DFT results

Compound & Space group & Case & Functional & Remark & Result & lab value \\
\hline
Ti2VC3 & Immm & - & r2SCAN meta-GGA & - & E$_{f}$ -0.8 eV/atom & - \\
LiMgSn & P$\bar{6}$m2, #187 & - & DFT (PBE) & - & average volume per atom 21 Å³/atom & - \\
beta-FeSe & P4/nmm & - & r²SCAN+rVV10 & - & energy barrier for interlayer sliding 6.58 meV/Å²; sliding energy barrier (higher value if there are two interlayer gaps) 6.58 meV/Å² & - \\
wurtzite AlP & P63mc & - & DFT (PBEsol) & without LO-TO splitting & maximum zone-center phonon frequency (no LO-TO splitting) 434 cm^-1 & - \\
CoFe$_{2}$RuO$_{6}$ & R3, #146 & - & r²SCAN+U & the magnetic order is undecided & magnetic moment 0.1 μ_B/atom & - \\
ordered Ge$_{0.125}$Si$_{0.875}$ & Amm2, #38 & +0.5% uniaxial strain along [001] & HSE06 hybrid DFT & - & calculated electronic band gap 1.1 eV & - \\
CaNiBN & P4/nmm, #129 & - & DFT (PBEsol) & - & near-Fermi-level density of states (DOS, window half-width ≈ 0.2 eV) 0.146 states/eV per atom & - \\
CaMgBiSb & P4/nmm, #129 & - & r²SCAN+rVV10 & - & E$_{f}$ -0.7 eV/atom & - \\
alpha-tin selenide & - & - & DFT (PBE) & - & E$_{f}$ -0.4 eV/atom & formation enthalpy = -94.1 kJ/mol (298 K) \\
BaAlGeH & P3m1, #156 & at 2 GPa & DFT (PBEsol) & - & stiffness matrix element C33 68.51 GPa; stiffness matrix element C44 49.67 GPa; Voigt-Reuss-Hill Poisson ratio ν$_{VRH}$ 0.203; aggregate compressional wave velocity V$_{P}$ 4.863 km/s; isotropic aggregate V$_{S}$ 2.969 km/s; θ$_{D}$ from elastic constants 360.0 K & - \\
Y2PdPt & Fm-3m & - & r2SCAN meta-GGA & - & E$_{f}$ -1.1 eV/atom & - \\
Li$_{5}$AsSe$_{4}$Br$_{2}$ & Amm2, #38 & - & HSE06 hybrid DFT & - & E$_{f}$ -1.1 eV/atom & - \\
LiNbO3-type FeGaO3 & R3c & - & r²SCAN, at 0 K, by one route & - & spontaneous polarisation 116.3 μC/cm2 & - \\
SiC: 4H-SiC with 2 C added, structure f4bc42 & - & - & PBEsol & - & net change in energy since the start -4.77 eV & - \\
TiMo$_{3}$ & P4/mmm, #123 & - & DFT (PBEsol) & - & θ$_{D}$ from elastic constants 431.6 K & - \\
CaSiH & Cmcm, #63 & - & r2SCAN meta-GGA & - & calculated density 2.28 g/cm³; energy above the lowest-energy combination of other phases 69 meV per atom; DOS at E$_{F}$ 0.22 per eV per atom & - \\
MnS3 & P-1 & - & DFT (PBE) & - & calculated density 2.36 g/cm³; energy above the lowest-energy combination of other phases 87 meV per atom; cohesive energy (E$_{coh}$) 3.62 eV/atom & - \\
Ir$_{3}$Ga$_{2}$S$_{2}$ & R$\bar{3}$m, #166 & - & r2SCAN meta-GGA & - & calculated density 11.47 g/cm³; energy above the lowest-energy combination of other phases 142 meV per atom; cohesive energy (E$_{coh}$) 5.05 eV/atom; DOS at E$_{F}$ 0.50 per eV per atom & - \\
LiLa3Bi5 & P63/mcm & - & DFT (PBEsol) & - & calculated density 9.33 g/cm³; DOS at E$_{F}$ 0.61 per eV per atom & - \\
fergusonite gadolinium niobate & - & - & r²SCAN+rVV10 & - & average volume per atom 13 Å³/atom & - \\
tetragonal lead titanate & - & -1% biaxial strain in the (001) plane & DFT (PBEsol) & doubtful & directionally averaged hole effective mass (harmonic mean) 0.477 m0 & - \\
Al$_{3}$PAs$_{2}$ & I$\bar{4}$m2, #119 & - & PET-OMat-S (machine-learned potential) & - & G$_{H}$ 41.61 GPa; VRH-averaged elastic modulus E 104.7 GPa; stiffness matrix element C11 136.2 GPa; stiffness matrix element C12 27.58 GPa; stiffness matrix element C13 52.66 GPa; stiffness matrix element C33 109.6 GPa & - \\
KInCl & P4/nmm & - & r²SCAN+rVV10 & - & average volume per atom 31 Å³/atom & - \\
ZnMn3O4 & P-43m & - & r²SCAN+U, by a search for non-collinear orders & - & net moment μ$_{net}$ with unconstrained spin directions 0.00 μB per formula unit & - \\